DFT-r2SCAN predicts that Y₃SnN [Cmcm, #63] has a cell volume V of 453.2 Å³, a number of formula units Z of 4 and a volume per atom of 22.66 Å³.

PET-OMat-S (machine-learned potential) gives WCrMn [Imma, #74] a unit cell volume of 153.2 Å³ and a number of formula units Z of 4.